Calculated properties

As1 K1 Ni1 [#129] by r²SCAN => unit cell volume 131.8 Å³, number of formula units Z 2, volume per atom 21.96 Å³
Ir1 Sn2 [#225] by PW91 => cell volume (Z = 4) 267.1 Å³, volume per atom 22.26 Å³